Computed values

monoclinic TaNbO<sub>5</sub> (Pm), biaxial ε<sub>∥</sub> = +1.6%, (001) plane; LDA (remark: doubtful); conduction-band effective mass: 0.40 m_0
monoclinic hafnium oxide, Sn-on-Hf substitution neighboring N at an interstitial site; HSE06; charge-state transition level (-1/0) referenced to the VBM: 2.52 eV; charge-state transition level (-1/0) under the CBM: 3.16 eV; charge-state transition level (-3/-1) referenced to the VBM: 3.83 eV; charge-state transition level (-3/-1) under the CBM: 1.85 eV
CoAl (110) on top of rock salt-type BaO (001); r²SCAN+rVV10 with HSE06 band edges; n-type SBH: 1.80 eV
orthorhombic HfMoZrCN<sub>2</sub> (Cmcm), at a pressure of 16 GPa; r2SCAN; longest N–neighbour distance in the first coordination sphere: 2.291 Å; volumetric strain: -5.114 %